[DFT-PBE] delafossite CuO2Y in R-3m: volume of the conventional unit cell (hexagonal axes, 12 atoms) = 187.4 Å³
[optB88-vdW] La2O7Ti2 in P21: volume of the conventional unit cell = 563.6 Å³, number of formula units Z = 4
[r2SCAN+SOC] B4NbV4 in I4/m: volume of the conventional unit cell = 200.1 Å³, number of atoms in the cell = 18
[r2SCAN0] Ruddlesden-Popper O4Sr2Ti: volume of the conventional unit cell = 187.0 Å³, number of formula units Z = 2
[DFT-PBEsol] L12 AuFe3: volume of the conventional unit cell (4 atoms) = 50.76 Å³, volume per atom = 12.69 Å³
[r2SCAN+rVV10] h-ScN in P63/mmc: volume of the conventional unit cell = 53.73 Å³, number of formula units Z = 2
[DFT-r2SCAN] Cu3LiS4Ti in P-43m: volume of the conventional unit cell = 164.8 Å³, number of atoms in the cell = 9
[DFT-PBEsol] Pt8SbP2 in C2/m: volume of the conventional unit cell (22 atoms) = 348.3 Å³
[DFT-r2SCAN] Ni3W in P21/m: volume of the conventional unit cell = 185.7 Å³, number of formula units Z = 4
[DFT-PBEsol] GaO3Ti in R3c: volume of the conventional unit cell (hexagonal axes, Z = 6) = 305.9 Å³, volume per atom = 10.20 Å³
[DFT-r2SCAN] Ir2P2Sm in P4/nmm: volume of the conventional unit cell = 163.4 Å³, number of atoms in the cell = 10, volume per atom = 16.34 Å³
[PET-OMat-S (machine-learned potential)] CoFe2Pd in Pmmm: volume of the conventional unit cell (Z = 1) = 51.02 Å³, volume per atom = 12.75 Å³